CuAu-ordered AlGaN2 in P-4m2, 1 + 1 superlattice
functional: DFT (PBEsol)
static dielectric constant: 9.3

ZnAlBO₄ in I4̄, tetragonal
functional: DFT (r2SCAN)
static dielectric constant: 6.7

SrSiF in R3̄m, rhombohedral
functional: DFT (r2SCAN)
static dielectric constant: 12.7

potassium sodium manganese oxide (K₂NaMnO₄) in Fddd, orthorhombic
functional: r2SCAN+U, with HSE06's ε∞
static dielectric constant: 9.4